First-principles data

KAg2AsO4 in I-42m | r²SCAN+D4 | unit cell volume (16 atoms) 241.0 Å³
Pd3Zn in Pmmm | r2SCAN | unit cell volume 58.11 Å³ | number of formula units Z 1 | volume per atom 14.53 Å³
LiGeSbSe3 in P2_1 | r²SCAN+rVV10 | unit cell volume 279.7 Å³ | number of atoms in the cell 12
ScZrPt2 in Amm2 | r2SCAN | unit cell volume (8 atoms) 150.7 Å³